Calculated properties

TlAg2TaS4 [Ama2, orthorhombic] was studied in r²SCAN+rVV10, where its mean atoms-in-molecules (AIM) charge on Tl equals 0.70 e, its mean atoms-in-molecules (AIM) charge on Ag equals 0.36 e, its mean atoms-in-molecules (AIM) charge on Ta equals 1.97 e and its mean atoms-in-molecules (AIM) charge on S equals -0.85 e.
Within r²SCAN+rVV10, Sr3Si2As4 [C2/c] is found to have an adhesion energy per unit area on Ag(001) calculated with r2SCAN+rVV10 of 1.12 J/m^2.
CaLa2S4 [I-42d, tetragonal] was studied in GW (G0W0 from r²SCAN), where its renormalisation factor Z at the valence-band maximum equals 0.77 and its quasiparticle renormalization factor Z at the CBM equals 0.79.
Within DFT (r2SCAN), a (01-11)-oriented Ba5V5O14 surface [P-3m1, trigonal] (Ba termination above O, from the bulk band edges) is found to have an E_vac − E_CBM of 1.8 eV.
Mg3Te2Se [Cc, monoclinic] was studied in r²SCAN and r²SCAN+rVV10 (remark: signs depend on the cell's orientation), where its ionic contribution to the Pockels coefficient r33 equals -0.55 pm/V, its ionic contribution to the Pockels coefficient r11 equals 0.40 pm/V, its ionic contribution to the Pockels coefficient r62 equals -0.42 pm/V, its ionic contribution to the Pockels coefficient r21 equals -0.42 pm/V, its ionic contribution to the Pockels coefficient r42 equals 0.28 pm/V and its ionic contribution to the Pockels coefficient r51 equals 0.28 pm/V.
Zr3Ni6Zn2 [Im-3m, cubic] was studied in DFT (r2SCAN), where its Vzz(Zr) equals 0.76 ×10²¹ V/m², its EFG asymmetry parameter η at the Zr site equals 0.00, its size of the Zr NMR quadrupolar coupling CQ equals 3.24 MHz, its maximum zirconium nuclear quadrupole resonance (NQR) frequency equals 0.973 MHz, its Vzz(Ni) equals -1.64 ×10²¹ V/m² and its EFG asymmetry parameter η at the Ni site equals 0.63.
Within DFT-PBEsol, Y4SeTe5 [C2/m, monoclinic] is found to have a K0 of 33 GPa.
Gd2(CN2)NBr [Cmmm] was studied in DFT (r2SCAN) (remark: the magnetic order is undecided), where its largest atom-resolved magnetic moment equals 6.85 μB, its saturation magnetization equals 0.00 T and its energy of the lowest non-ferromagnetic order relative to the ferromagnetic state equals -4 meV per magnetic atom.